## wurtzite beryllium selenide [P63mc]
PBEsol on HSE06 bands + SOC results
hole mobility at 300 K averaged over x, y and z: 315.5 cm² V⁻¹ s⁻¹
hole mobility along the c axis at 300 K: 166.5 cm² V⁻¹ s⁻¹
average hole mobility in the strained plane at 300 K: 278.2 cm² V⁻¹ s⁻¹